Computed values

According to DFT (r2SCAN), Ba2RhZn2 (C2/m) has an E_hull of 50 meV per atom, a cohesive energy per atom of 2.79 eV atom⁻¹, an electronic DOS g(EF) of 0.65 per eV per atom, a bare electronic specific heat coefficient γ of 7.70 mJ/(mol K²) and a mass per unit volume of 5.70 g/cm^3.